## Ag2TiZr2 (Cmmm)
r2SCAN results
field gradient Vzz (Zr): -2.31 ×10²¹ V/m²
field gradient's asymmetry (Zr): 0.39
quadrupole coupling size (Zr): 9.83 MHz
highest NQR line (Zr): 2.86 MHz
field gradient Vzz (Ti): -0.37 ×10²¹ V/m²
field gradient's asymmetry (Ti): 0.61

## Na6Si2Se7 (C2/c)
r2SCAN+rVV10 results
field gradient Vzz (Si): 1.75 ×10²¹ V/m²
field gradient's asymmetry (Si): 0.31

## YNbCo4B4 (P4/mmm)
r2SCAN results
field gradient Vzz (Co): 1.02 ×10²¹ V/m²
field gradient's asymmetry (Co): 0.88
quadrupole coupling size (Co): 10.4 MHz
highest NQR line (Co): 2.04 MHz

## La(OH)Se (P21/m)
r2SCAN results
field gradient Vzz (La): 6.83 ×10²¹ V/m²
field gradient's asymmetry (La): 0.31
quadrupole coupling size (La): 34.0 MHz
highest NQR line (La): 7.22 MHz
field gradient Vzz (O): 11.5 ×10²¹ V/m²
field gradient's asymmetry (O): 0.03

## NiNb2Te6 (C2/m)
r2SCAN+rVV10 results
field gradient Vzz (Ni): -7.90 ×10²¹ V/m²
field gradient's asymmetry (Ni): 0.20
quadrupole coupling size (Ni): 30.9 MHz
highest NQR line (Ni): 15.6 MHz
field gradient Vzz (Nb): 2.83 ×10²¹ V/m²
field gradient's asymmetry (Nb): 0.57

## ZrCl (P-3m1)
r2SCAN+rVV10 results
field gradient Vzz (Zr): -4.87 ×10²¹ V/m²
field gradient's asymmetry (Zr): 0.00
quadrupole coupling size (Zr): 20.7 MHz
highest NQR line (Zr): 6.22 MHz
field gradient Vzz (Cl): 1.61 ×10²¹ V/m²
field gradient's asymmetry (Cl): 0.00

## InCuRuSc (Pmmm)
r2SCAN results
field gradient Vzz (Sc): 2.48 ×10²¹ V/m²
field gradient's asymmetry (Sc): 0.64
quadrupole coupling size (Sc): 13.2 MHz
highest NQR line (Sc): 2.71 MHz
field gradient Vzz (Ru): 10.4 ×10²¹ V/m²
field gradient's asymmetry (Ru): 0.46

## Mg2YP2 (P-3m1)
r2SCAN results
field gradient Vzz (Y): -0.09 ×10²¹ V/m²
field gradient's asymmetry (Y): 0.00
field gradient Vzz (Mg): 0.07 ×10²¹ V/m²
field gradient's asymmetry (Mg): 0.00
quadrupole coupling size (Mg): 0.339 MHz
highest NQR line (Mg): 0.102 MHz

## Zn2Ag2Sr (P4/nmm)
r2SCAN results
field gradient Vzz (Sr): 0.62 ×10²¹ V/m²
field gradient's asymmetry (Sr): 0.00
quadrupole coupling size (Sr): 4.56 MHz
highest NQR line (Sr): 0.760 MHz

## chalcopyrite GaAgS2
r2SCAN results
field gradient Vzz (Ag): 5.40 ×10²¹ V/m²
field gradient's asymmetry (Ag): 0.00
field gradient Vzz (Ga): -0.128 ×10²¹ V/m²
field gradient's asymmetry (Ga): 0.01
quadrupole coupling size (Ga): 0.528 MHz
highest NQR line (Ga): 0.264 MHz

## C15H10BBrF2N2 (P-1)
r2SCAN+rVV10 results
field gradient Vzz (B): 0.26 ×10²¹ V/m²
field gradient's asymmetry (B): 0.74
quadrupole coupling size (B): 0.259 MHz
highest NQR line (B): 0.141 MHz
field gradient Vzz (Br): 73.1 ×10²¹ V/m²
field gradient's asymmetry (Br): 0.10

## K2LaReO6 (Fm-3m)
r2SCAN results
field gradient Vzz (K): 0.00 ×10²¹ V/m²
field gradient Vzz (La): 0.00 ×10²¹ V/m²
field gradient Vzz (Re): 0.00 ×10²¹ V/m²
field gradient Vzz (O): 1.24 ×10²¹ V/m²
field gradient's asymmetry (O): 0.00
quadrupole coupling size (O): 0.768 MHz

## Ba2BN2F (Pnma)
r2SCAN results
field gradient Vzz (B): -3.41 ×10²¹ V/m²
field gradient's asymmetry (B): 0.01
quadrupole coupling size (B): 3.34 MHz
highest NQR line (B): 1.67 MHz
field gradient Vzz (F): 0.41 ×10²¹ V/m²
field gradient's asymmetry (F): 0.43

## RuKCs2OF5 (I4mm)
r2SCAN results
field gradient Vzz (O): 4.56 ×10²¹ V/m²
field gradient's asymmetry (O): 0.00
quadrupole coupling size (O): 2.82 MHz
highest NQR line (O): 0.846 MHz

## Co3TbB2 (P6/mmm)
r2SCAN results
field gradient Vzz (Co): 3.86 ×10²¹ V/m²
field gradient's asymmetry (Co): 0.85
quadrupole coupling size (Co): 39.2 MHz
highest NQR line (Co): 7.76 MHz
field gradient Vzz (B): -0.20 ×10²¹ V/m²
field gradient's asymmetry (B): 0.14

## Ti2Pu2O5Se2 (I4/mmm)
r2SCAN results
field gradient Vzz (Ti): 2.32 ×10²¹ V/m²
field gradient's asymmetry (Ti): 0.00
quadrupole coupling size (Ti): 13.9 MHz
highest NQR line (Ti): 2.97 MHz
field gradient Vzz (Se): 2.82 ×10²¹ V/m²
field gradient's asymmetry (Se): 0.00

## MoCr5Rh6 (P2/m)
r2SCAN results
field gradient Vzz (Mo): -1.40 ×10²¹ V/m²
field gradient's asymmetry (Mo): 0.38
quadrupole coupling size (Mo): 0.744 MHz
highest NQR line (Mo): 0.217 MHz

## Sc2CeLi2Se6 (C2/m)
r2SCAN results
field gradient Vzz (Sc): 0.62 ×10²¹ V/m²
field gradient's asymmetry (Sc): 0.01
quadrupole coupling size (Sc): 3.31 MHz
highest NQR line (Sc): 0.710 MHz

## KAc2I7 (Cmmm)
r2SCAN+rVV10 results
field gradient Vzz (K): 0.36 ×10²¹ V/m²
field gradient's asymmetry (K): 0.80
quadrupole coupling size (K): 0.531 MHz
highest NQR line (K): 0.293 MHz
field gradient Vzz (Ac): 7.80 ×10²¹ V/m²
field gradient's asymmetry (Ac): 0.76

## NiCo2Fe (P4/mmm)
r2SCAN results
field gradient Vzz (Ni): -1.04 ×10²¹ V/m²
field gradient's asymmetry (Ni): 0.00
quadrupole coupling size (Ni): 4.07 MHz
highest NQR line (Ni): 2.04 MHz

## KTlPb2Cl6 (R3)
r2SCAN+rVV10 results
field gradient Vzz (K): 1.07 ×10²¹ V/m²
field gradient's asymmetry (K): 0.00
quadrupole coupling size (K): 1.56 MHz
highest NQR line (K): 0.779 MHz
field gradient Vzz (Tl): 4.10 ×10²¹ V/m²
field gradient's asymmetry (Tl): 0.00

## In2Rh2Ba (I4/mmm)
r2SCAN results
field gradient Vzz (Ba): -12.1 ×10²¹ V/m²
field gradient's asymmetry (Ba): 0.00
quadrupole coupling size (Ba): 68.8 MHz
highest NQR line (Ba): 34.4 MHz
field gradient Vzz (Rh): 3.24 ×10²¹ V/m²
field gradient's asymmetry (Rh): 0.00

## SnPuRbS3 (P21/m)
r2SCAN+rVV10 results
field gradient Vzz (Rb): -4.87 ×10²¹ V/m²
field gradient's asymmetry (Rb): 0.18
quadrupole coupling size (Rb): 15.7 MHz
highest NQR line (Rb): 7.90 MHz
field gradient Vzz (Sn): -13.8 ×10²¹ V/m²
field gradient's asymmetry (Sn): 0.02

## C11H17NO5 (P21)
r2SCAN+rVV10 results
field gradient Vzz (N): -7.96 ×10²¹ V/m²
field gradient's asymmetry (N): 0.09
quadrupole coupling size (N): 3.94 MHz
highest NQR line (N): 3.04 MHz

## NbCuK2S4 (Fddd)
r2SCAN+rVV10 results
field gradient Vzz (S): 4.44 ×10²¹ V/m²
field gradient's asymmetry (S): 0.19
quadrupole coupling size (S): 7.45 MHz
highest NQR line (S): 3.75 MHz

## Ni3Ca2Si5 (Ibam)
r2SCAN results
field gradient Vzz (Ca): 1.26 ×10²¹ V/m²
field gradient's asymmetry (Ca): 0.33
quadrupole coupling size (Ca): 1.24 MHz
highest NQR line (Ca): 0.263 MHz

## IrDyGe (Pnma)
r2SCAN results
field gradient Vzz (Ge): 4.29 ×10²¹ V/m²
field gradient's asymmetry (Ge): 0.46
quadrupole coupling size (Ge): 20.3 MHz
highest NQR line (Ge): 3.33 MHz

## Sr6YGaB6O18 (R-3)
r2SCAN results
field gradient Vzz (Ga): 0.71 ×10²¹ V/m²
field gradient's asymmetry (Ga): 0.00
quadrupole coupling size (Ga): 2.94 MHz
highest NQR line (Ga): 1.47 MHz
field gradient Vzz (B): 2.67 ×10²¹ V/m²
field gradient's asymmetry (B): 0.20

## Co2K3H9 (P63/mmc)
r2SCAN results
field gradient Vzz (Co): 0.137 ×10²¹ V/m²
field gradient's asymmetry (Co): 0.00
quadrupole coupling size (Co): 1.40 MHz
highest NQR line (Co): 0.299 MHz

## Y3AuC (Pnma)
r2SCAN results
field gradient Vzz (C): 0.26 ×10²¹ V/m²
field gradient's asymmetry (C): 0.76

## GaCaIO6 (P-31c)
r2SCAN results
field gradient Vzz (O): 13.6 ×10²¹ V/m²
field gradient's asymmetry (O): 0.49
quadrupole coupling size (O): 8.39 MHz
highest NQR line (O): 2.41 MHz

## Zn4Cu3Pd (I4/mmm)
r2SCAN results
field gradient Vzz (Pd): 1.63 ×10²¹ V/m²
field gradient's asymmetry (Pd): 0.00
quadrupole coupling size (Pd): 26.0 MHz
highest NQR line (Pd): 7.81 MHz
field gradient Vzz (Zn): 1.52 ×10²¹ V/m²
field gradient's asymmetry (Zn): 0.20